DFT results

[PBE0] monoclinic hafnium oxide (space group P2₁/c), defect pair of N on the O site and Si on the Hf site (N_O–Si_Hf) (remark: some electrons of N_O–Si_Hf(-2) may be the host's own): E_bind for N_O′ + Si_Hf′ → (N_O–Si_Hf)′′ (> 0 is attractive) = -0.22 eV
[HSE06] monoclinic ZrO2 (space group P21/c), La on Zr's site next to La on Zr's site (remark: the host may rearrange around La_Zr–La_Zr(+2); the host may rearrange around La_Zr(+1)): E_bind for La_Zr• + La_Zr• → (La_Zr–La_Zr)•• (> 0 is attractive) = 0.74 eV